| Compound | Space group | System | Theory | H adsorption energy from a machine-learned potential (geometry optimized with that potential, not DFT) [eV] | S adsorption energy from a machine-learned potential (geometry optimized with that potential, not DFT) [eV] | Hydrogen adsorption energy minus sulfur adsorption energy from a machine-learning force field (MLFF), on an MLFF-optimised structure not optimised by DFT [eV] |
|---|---|---|---|---|---|---|
| NbMo2O6 | P42/mnm | (110) surface, slab: large | learned potential, on a structure that it relaxed and DFT didn't | -0.83 | -0.96 | 0.13 |